DFT results

r2SCAN+rVV10 gives C11H11Br2N2Sb (P21/m, No. 11) a convex hull distance ΔE_hull of 211 meV per atom, an atomization energy per atom of 4.75 eV per atom, a theoretical density of 2.34 g/cm^3 and a formation energy with SOC of -0.090 eV per atom.